Computed values

Crystal & Symmetry & Theory & Remark & Energy of formation [eV per atom] & expt. \\
\hline
Mn2Rh3As & P-3m1, trigonal & DFT-r2SCAN & - & -0.45 & - \\
CaCuAl4 & Cmcm, orthorhombic & DFT-r2SCAN & - & -0.28 & - \\
V3Ta2NbC6 & P4mm, tetragonal & DFT-HSE06 & - & -0.59 & - \\
SrPdTe & I41md, tetragonal & AM05 & doubtful: it includes the strain energy of another functional's geometry & -1.07 & - \\
Ba2AgPtO6 & I4/m, tetragonal & DFT-r2SCAN & - & -1.47 & - \\
Ba3Li3CdAu4 & Cm & DFT-PBEsol & - & -0.52 & - \\
Sr2CdZnS4 & I-42m, tetragonal & DFT-r2SCAN & - & -1.42 & - \\
ReVS4 & R3m, rhombohedral & r2SCAN+D3(BJ) & doubtful: it includes the strain energy of another functional's geometry & -0.76 & - \\
Ti2V2Ga3 & Cmmm, orthorhombic & DFT-r2SCAN & - & -0.33 & - \\
Mo2B & Cmcm, orthorhombic & DFT-r2SCAN & - & -0.33 & Mo2B (I4/mcm): formation enthalpy -25.5 kcal/mol (298 K) \\
CrOCl & Pmmn, orthorhombic & B3LYP & it relaxed far from the starting structure & -2.02 & formation enthalpy -2.01 eV/atom \\
HfZn & Pm-3m & DFT-r2SCAN & - & -0.24 & - \\